First-principles data

* RaAg2SiS4 (I222): r2SCAN shifted to the HSE06 gap calculated E<sub>onset</sub> − E<sub>g</sub> 1.37 eV, photon energy hν at the 10 per micron onset of direct absorption 3.85 eV, α<sub>direct</sub> at λ = 589 nm 0.00 per μm, ideal solar conversion efficiency of a 0.5 micron thick PV cell without phonon-assisted absorption 2.8 %
* CsSmTe2 (R-3m): r2SCAN+rVV10 shifted to the HSE06 gap (remark: 4f levels left out) calculated E<sub>onset</sub> − E<sub>g</sub> 0.83 eV, photon energy hν at the 10 per micron onset of direct absorption 2.78 eV, α<sub>direct</sub> at λ = 589 nm 0.00 per μm, ideal solar conversion efficiency of a 0.5 micron thick PV cell without phonon-assisted absorption 5.6 %
* TcCaO<sub>4</sub> (I4<sub>1</sub>/a, no. 88): r2SCAN shifted to the HSE06 gap calculated E<sub>onset</sub> − E<sub>g</sub> 0.27 eV, photon energy hν at the 10 per micron onset of direct absorption 2.83 eV, α<sub>direct</sub> at λ = 589 nm 6.6 per μm, ideal solar conversion efficiency of a 0.5 micron thick PV cell without phonon-assisted absorption 13.2 %
* Sr2Ag2TeSeF2 (P4mm): r2SCAN shifted to the HSE06 gap calculated E<sub>onset</sub> − E<sub>g</sub> 0.05 eV, photon energy hν at the 10 per micron onset of direct absorption 3.78 eV, α<sub>direct</sub> at λ = 589 nm 2.0 per μm, ideal solar conversion efficiency of a 0.5 micron thick PV cell without phonon-assisted absorption 21.7 %
* Ba2PtUS6 (I4/m): r2SCAN+rVV10 shifted to the HSE06 gap calculated E<sub>onset</sub> − E<sub>g</sub> 0.23 eV, photon energy hν at the 10 per micron onset of direct absorption 2.32 eV, α<sub>direct</sub> at λ = 589 nm 1.4 per μm, ideal solar conversion efficiency of a 0.5 micron thick PV cell without phonon-assisted absorption 20.5 %
* PuRuF6 (P-1): r2SCAN shifted to the HSE06 gap calculated E<sub>onset</sub> − E<sub>g</sub> 0.04 eV, photon energy hν at the 10 per micron onset of direct absorption 2.52 eV, α<sub>direct</sub> at λ = 589 nm 0.00 per μm, ideal solar conversion efficiency of a 0.5 micron thick PV cell without phonon-assisted absorption 10.7 %
* SrCeMoN4 (P21/m): r2SCAN shifted to the HSE06 gap calculated E<sub>onset</sub> − E<sub>g</sub> 0.00 eV, photon energy hν at the 10 per micron onset of direct absorption 2.50 eV, α<sub>direct</sub> at λ = 589 nm 0.00 per μm, ideal solar conversion efficiency of a 0.5 micron thick PV cell without phonon-assisted absorption 16.8 %
* InAgGeTe<sub>4</sub> (I-4, no. 82): r2SCAN shifted to the HSE06 gap+SOC calculated E<sub>onset</sub> − E<sub>g</sub> 0.18 eV, photon energy hν at the 10 per micron onset of direct absorption 1.78 eV, α<sub>direct</sub> at λ = 589 nm 28 per μm, ideal solar conversion efficiency of a 0.5 micron thick PV cell without phonon-assisted absorption 27.8 %
* BiCuPdTe3 (P212121): r2SCAN+rVV10 shifted to the HSE06 gap calculated E<sub>onset</sub> − E<sub>g</sub> 0.27 eV, photon energy hν at the 10 per micron onset of direct absorption 1.02 eV, α<sub>direct</sub> at λ = 589 nm 78 per μm, ideal solar conversion efficiency of a 0.5 micron thick PV cell without phonon-assisted absorption 17.9 %
* Mo<sub>2</sub>O<sub>13</sub>P<sub>3</sub> (P2<sub>1</sub>/c, no. 14): r2SCAN+U shifted to the HSE06 gap calculated E<sub>onset</sub> − E<sub>g</sub> 0.08 eV, photon energy hν at the 10 per micron onset of direct absorption 3.36 eV, α<sub>direct</sub> at λ = 589 nm 0.043 per μm, ideal solar conversion efficiency of a 0.5 micron thick PV cell without phonon-assisted absorption 12.6 %
* OsKCl<sub>6</sub> (C2/c, no. 15): r2SCAN+rVV10 shifted to the HSE06 gap calculated E<sub>onset</sub> − E<sub>g</sub> 0.10 eV, photon energy hν at the 10 per micron onset of direct absorption 2.46 eV, α<sub>direct</sub> at λ = 589 nm 0.00 per μm, ideal solar conversion efficiency of a 0.5 micron thick PV cell without phonon-assisted absorption 16.0 %
* Ga<sub>2</sub>Na<sub>2</sub>Te<sub>3</sub>Se (C2, no. 5): r2SCAN+rVV10 shifted to the HSE06 gap calculated E<sub>onset</sub> − E<sub>g</sub> 0.17 eV, photon energy hν at the 10 per micron onset of direct absorption 3.13 eV, α<sub>direct</sub> at λ = 589 nm 0.00 per μm, ideal solar conversion efficiency of a 0.5 micron thick PV cell without phonon-assisted absorption 10.4 %
* dicalcium plumbide (Pnma, no. 62): r2SCAN shifted to the HSE06 gap calculated E<sub>onset</sub> − E<sub>g</sub> 0.74 eV, photon energy hν at the 10 per micron onset of direct absorption 1.42 eV, α<sub>direct</sub> at λ = 589 nm 78 per μm, ideal solar conversion efficiency of a 0.5 micron thick PV cell without phonon-assisted absorption 5.5 %
* C<sub>14</sub>H<sub>15</sub>N<sub>5</sub>O (P-1, no. 2): r2SCAN+rVV10 shifted to the HSE06 gap calculated E<sub>onset</sub> − E<sub>g</sub> 0.04 eV, photon energy hν at the 10 per micron onset of direct absorption 2.24 eV, α<sub>direct</sub> at λ = 589 nm 0.00 per μm, ideal solar conversion efficiency of a 0.5 micron thick PV cell without phonon-assisted absorption 18.1 %
* IrMgBiO<sub>6</sub> (P-31c, no. 163): r2SCAN shifted to the HSE06 gap calculated E<sub>onset</sub> − E<sub>g</sub> 0.00 eV, photon energy hν at the 10 per micron onset of direct absorption 0.90 eV, α<sub>direct</sub> at λ = 589 nm 31 per μm, ideal solar conversion efficiency of a 0.5 micron thick PV cell without phonon-assisted absorption 28.6 %
* Co<sub>6</sub>Zn<sub>4</sub>MgO<sub>16</sub> (Cm, no. 8): r2SCAN+U shifted to the HSE06 gap calculated E<sub>onset</sub> − E<sub>g</sub> 0.06 eV, photon energy hν at the 10 per micron onset of direct absorption 1.82 eV, α<sub>direct</sub> at λ = 589 nm 14 per μm, ideal solar conversion efficiency of a 0.5 micron thick PV cell without phonon-assisted absorption 25.8 %
* SnHoRbTe<sub>3</sub> (P2<sub>1</sub>/m, no. 11): r2SCAN+rVV10 shifted to the HSE06 gap (remark: 4f levels left out) calculated E<sub>onset</sub> − E<sub>g</sub> 0.12 eV, photon energy hν at the 10 per micron onset of direct absorption 1.77 eV, ideal solar conversion efficiency of a 0.5 micron thick PV cell without phonon-assisted absorption 29.4 %
* RuCdF<sub>6</sub> (R-3, no. 148): r2SCAN shifted to the HSE06 gap calculated E<sub>onset</sub> − E<sub>g</sub> 0.08 eV, photon energy hν at the 10 per micron onset of direct absorption 5.73 eV, α<sub>direct</sub> at λ = 589 nm 0.00 per μm, ideal solar conversion efficiency of a 0.5 micron thick PV cell without phonon-assisted absorption 7.2 %
* In<sub>2</sub>BiTe<sub>4</sub> (I4/m, no. 87): r2SCAN+rVV10 shifted to the HSE06 gap calculated E<sub>onset</sub> − E<sub>g</sub> 0.42 eV, photon energy hν at the 10 per micron onset of direct absorption 2.17 eV, α<sub>direct</sub> at λ = 589 nm 7.9 per μm, ideal solar conversion efficiency of a 0.5 micron thick PV cell without phonon-assisted absorption 20.5 %
* Np<sub>2</sub>LaTl<sub>3</sub>Se<sub>6</sub> (C2/m, no. 12): r2SCAN+rVV10 shifted to the HSE06 gap calculated E<sub>onset</sub> − E<sub>g</sub> 0.55 eV, photon energy hν at the 10 per micron onset of direct absorption 2.40 eV, α<sub>direct</sub> at λ = 589 nm 0.00 per μm, ideal solar conversion efficiency of a 0.5 micron thick PV cell without phonon-assisted absorption 11.1 %
* LaTaON2 (P1): r2SCAN shifted to the HSE06 gap calculated E<sub>onset</sub> − E<sub>g</sub> 0.31 eV, photon energy hν at the 10 per micron onset of direct absorption 2.81 eV, α<sub>direct</sub> at λ = 589 nm 0.00 per μm, ideal solar conversion efficiency of a 0.5 micron thick PV cell without phonon-assisted absorption 10.6 %
* Na3La2PuSe6 (C2/m): r2SCAN+rVV10 shifted to the HSE06 gap calculated E<sub>onset</sub> − E<sub>g</sub> 0.63 eV, photon energy hν at the 10 per micron onset of direct absorption 3.98 eV, α<sub>direct</sub> at λ = 589 nm 0.00 per μm, ideal solar conversion efficiency of a 0.5 micron thick PV cell without phonon-assisted absorption 3.5 %
* Ba2CeAg5S6 (C2/m): r2SCAN shifted to the HSE06 gap calculated E<sub>onset</sub> − E<sub>g</sub> 1.29 eV, photon energy hν at the 10 per micron onset of direct absorption 4.18 eV, α<sub>direct</sub> at λ = 589 nm 0.00 per μm, ideal solar conversion efficiency of a 0.5 micron thick PV cell without phonon-assisted absorption 2.9 %
* Pu<sub>2</sub>CeCa<sub>3</sub>N<sub>6</sub> (C2/m, no. 12): r2SCAN shifted to the HSE06 gap calculated E<sub>onset</sub> − E<sub>g</sub> 0.00 eV, photon energy hν at the 10 per micron onset of direct absorption 1.69 eV, α<sub>direct</sub> at λ = 589 nm 19 per μm, ideal solar conversion efficiency of a 0.5 micron thick PV cell without phonon-assisted absorption 33.6 %